We ran r2SCAN on LaAgO2 (P63/mmc) and found that its one-dimensional r.m.s. amplitude of vibration of silver atoms at 298 K is 0.140 angstrom, its one-dimensional r.m.s. amplitude of vibration of lanthanum atoms at 298 K is 0.096 angstrom and its one-dimensional r.m.s. amplitude of vibration of oxygen atoms at 298 K is 0.102 angstrom.
We ran r2SCAN on CuZn2F6 (P21/c) and found that its one-dimensional r.m.s. amplitude of vibration of copper atoms at 298 K is 0.098 angstrom, its one-dimensional r.m.s. amplitude of vibration of zinc atoms at 298 K is 0.097 angstrom and its one-dimensional r.m.s. amplitude of vibration of fluorine atoms at 298 K is 0.115 angstrom.
We ran r2SCAN+rVV10 on CuLaBaTe2Se (Cmcm) and found that its one-dimensional r.m.s. amplitude of vibration of barium atoms at 298 K is 0.111 angstrom, its one-dimensional r.m.s. amplitude of vibration of lanthanum atoms at 298 K is 0.094 angstrom, its one-dimensional r.m.s. amplitude of vibration of copper atoms at 298 K is 0.169 angstrom, its one-dimensional r.m.s. amplitude of vibration of tellurium atoms at 298 K is 0.100 angstrom and its one-dimensional r.m.s. amplitude of vibration of selenium atoms at 298 K is 0.097 angstrom.
We ran r2SCAN+U on MnZrAs2O8 (I-4m2) and found that its one-dimensional r.m.s. amplitude of vibration of manganese atoms at 298 K is 0.077 angstrom, its one-dimensional r.m.s. amplitude of vibration of zirconium atoms at 298 K is 0.060 angstrom, its one-dimensional r.m.s. amplitude of vibration of arsenic atoms at 298 K is 0.062 angstrom and its one-dimensional r.m.s. amplitude of vibration of oxygen atoms at 298 K is 0.090 angstrom.
When PtNi4 (I4/m) is calculated with r2SCAN, the one-dimensional r.m.s. amplitude of vibration of nickel atoms at 298 K is 0.068 angstrom and the one-dimensional r.m.s. amplitude of vibration of platinum atoms at 298 K is 0.061 angstrom.
When Gd6WO12 (R-3) is calculated with r2SCAN, the one-dimensional r.m.s. amplitude of vibration of gadolinium atoms at 298 K is 0.068 angstrom, the one-dimensional r.m.s. amplitude of vibration of tungsten atoms at 298 K is 0.057 angstrom and the one-dimensional r.m.s. amplitude of vibration of oxygen atoms at 298 K is 0.081 angstrom.
We ran r2SCAN+rVV10 on SrIn2S4 (Cccm) and found that its one-dimensional r.m.s. amplitude of vibration of strontium atoms at 298 K is 0.115 angstrom, its one-dimensional r.m.s. amplitude of vibration of indium atoms at 298 K is 0.114 angstrom and its one-dimensional r.m.s. amplitude of vibration of sulfur atoms at 298 K is 0.111 angstrom.
When ZnLaF5 (C2/c) is calculated with r2SCAN, the one-dimensional r.m.s. amplitude of vibration of lanthanum atoms at 298 K is 0.088 angstrom, the one-dimensional r.m.s. amplitude of vibration of zinc atoms at 298 K is 0.093 angstrom and the one-dimensional r.m.s. amplitude of vibration of fluorine atoms at 298 K is 0.164 angstrom.
We ran r2SCAN on wurtz-stannite CdLi2GeO4 and found that its one-dimensional r.m.s. amplitude of vibration of lithium atoms at 298 K is 0.107 angstrom, its one-dimensional r.m.s. amplitude of vibration of cadmium atoms at 298 K is 0.100 angstrom, its one-dimensional r.m.s. amplitude of vibration of germanium atoms at 298 K is 0.076 angstrom and its one-dimensional r.m.s. amplitude of vibration of oxygen atoms at 298 K is 0.092 angstrom.
We ran r2SCAN+rVV10 on BiTeSe (C2/m) and found that its one-dimensional r.m.s. amplitude of vibration of bismuth atoms at 298 K is 0.141 angstrom, its one-dimensional r.m.s. amplitude of vibration of tellurium atoms at 298 K is 0.127 angstrom and its one-dimensional r.m.s. amplitude of vibration of selenium atoms at 298 K is 0.126 angstrom.
We ran r2SCAN+rVV10 on HfAg2Ba2Se5 (C2/m) and found that its one-dimensional r.m.s. amplitude of vibration of silver atoms at 298 K is 0.170 angstrom, its one-dimensional r.m.s. amplitude of vibration of barium atoms at 298 K is 0.109 angstrom, its one-dimensional r.m.s. amplitude of vibration of hafnium atoms at 298 K is 0.101 angstrom and its one-dimensional r.m.s. amplitude of vibration of selenium atoms at 298 K is 0.107 angstrom.
When FeBiSbO6 (P-3) is calculated with r2SCAN+U, the one-dimensional r.m.s. amplitude of vibration of bismuth atoms at 298 K is 0.067 angstrom, the one-dimensional r.m.s. amplitude of vibration of iron atoms at 298 K is 0.068 angstrom, the one-dimensional r.m.s. amplitude of vibration of antimony atoms at 298 K is 0.057 angstrom and the one-dimensional r.m.s. amplitude of vibration of oxygen atoms at 298 K is 0.079 angstrom.
We ran r2SCAN on InHg2CuS4 (Pmn21) and found that its one-dimensional r.m.s. amplitude of vibration of copper atoms at 298 K is 0.138 angstrom, its one-dimensional r.m.s. amplitude of vibration of mercury atoms at 298 K is 0.160 angstrom, its one-dimensional r.m.s. amplitude of vibration of indium atoms at 298 K is 0.116 angstrom and its one-dimensional r.m.s. amplitude of vibration of sulfur atoms at 298 K is 0.116 angstrom.
We ran r2SCAN on AgSiBO4 (I-4) and found that its one-dimensional r.m.s. amplitude of vibration of silver atoms at 298 K is 0.098 angstrom, its one-dimensional r.m.s. amplitude of vibration of silicon atoms at 298 K is 0.062 angstrom, its one-dimensional r.m.s. amplitude of vibration of boron atoms at 298 K is 0.071 angstrom and its one-dimensional r.m.s. amplitude of vibration of oxygen atoms at 298 K is 0.085 angstrom.
When Sr4GeTe5 (I4) is calculated with r2SCAN+rVV10, the one-dimensional r.m.s. amplitude of vibration of strontium atoms at 298 K is 0.115 angstrom, the one-dimensional r.m.s. amplitude of vibration of germanium atoms at 298 K is 0.183 angstrom and the one-dimensional r.m.s. amplitude of vibration of tellurium atoms at 298 K is 0.115 angstrom.
We ran r2SCAN on Li7SbO6 (R3) and found that its one-dimensional r.m.s. amplitude of vibration of lithium atoms at 298 K is 0.106 angstrom, its one-dimensional r.m.s. amplitude of vibration of antimony atoms at 298 K is 0.058 angstrom and its one-dimensional r.m.s. amplitude of vibration of oxygen atoms at 298 K is 0.080 angstrom.
When Cd5SeS4 (R3m) is calculated with r2SCAN+rVV10, the one-dimensional r.m.s. amplitude of vibration of cadmium atoms at 298 K is 0.144 angstrom, the one-dimensional r.m.s. amplitude of vibration of selenium atoms at 298 K is 0.136 angstrom and the one-dimensional r.m.s. amplitude of vibration of sulfur atoms at 298 K is 0.126 angstrom.
When Mn3Si2Te6 (P-31c) is calculated with r2SCAN+rVV10, the one-dimensional r.m.s. amplitude of vibration of manganese atoms at 298 K is 0.128 angstrom, the one-dimensional r.m.s. amplitude of vibration of silicon atoms at 298 K is 0.099 angstrom and the one-dimensional r.m.s. amplitude of vibration of tellurium atoms at 298 K is 0.107 angstrom.
We ran r2SCAN+rVV10 on EuI2 (Pnma) and found that its one-dimensional r.m.s. amplitude of vibration of europium atoms at 298 K is 0.136 angstrom and its one-dimensional r.m.s. amplitude of vibration of iodine atoms at 298 K is 0.137 angstrom.
We ran r2SCAN on InF2 (C2/m) and found that its one-dimensional r.m.s. amplitude of vibration of indium atoms at 298 K is 0.119 angstrom and its one-dimensional r.m.s. amplitude of vibration of fluorine atoms at 298 K is 0.128 angstrom.
We ran r2SCAN+rVV10 on AcTlI (R-3m) and found that its one-dimensional r.m.s. amplitude of vibration of thallium atoms at 298 K is 0.114 angstrom, its one-dimensional r.m.s. amplitude of vibration of actinium atoms at 298 K is 0.111 angstrom and its one-dimensional r.m.s. amplitude of vibration of iodine atoms at 298 K is 0.135 angstrom.
When Bi2Ir2NbSc (Pmn21) is calculated with r2SCAN, the one-dimensional r.m.s. amplitude of vibration of scandium atoms at 298 K is 0.074 angstrom, the one-dimensional r.m.s. amplitude of vibration of niobium atoms at 298 K is 0.063 angstrom, the one-dimensional r.m.s. amplitude of vibration of iridium atoms at 298 K is 0.066 angstrom and the one-dimensional r.m.s. amplitude of vibration of bismuth atoms at 298 K is 0.067 angstrom.
We ran r2SCAN+U+rVV10 on titanium trichloride (TiCl3) (C2/c) and found that its one-dimensional r.m.s. amplitude of vibration of titanium atoms at 298 K is 0.122 angstrom and its one-dimensional r.m.s. amplitude of vibration of chlorine atoms at 298 K is 0.139 angstrom.
We ran r2SCAN on ErSeO3F (P21/c) and found that its one-dimensional r.m.s. amplitude of vibration of erbium atoms at 298 K is 0.071 angstrom, its one-dimensional r.m.s. amplitude of vibration of selenium atoms at 298 K is 0.074 angstrom, its one-dimensional r.m.s. amplitude of vibration of oxygen atoms at 298 K is 0.096 angstrom and its one-dimensional r.m.s. amplitude of vibration of fluorine atoms at 298 K is 0.103 angstrom.